Q: What does Eliashberg theory (on r2SCAN's linear response, with PBEsol's spin-orbit correction) give for AuCu3-type YSn3 in Pm-3m (spin-orbit: if heavy)?
A: The intrinsic coherence length ξ0 (r²SCAN, SOC-corrected where applicable) is 52 nm, the relative width of the superconducting gap distribution on the Fermi surface in r2SCAN, with any spin-orbit coupling correction is 14 % and the product λ⟨ω²⟩ of EPC constant and mean square phonon frequency in r2SCAN, with any SOC correction is 116 meV².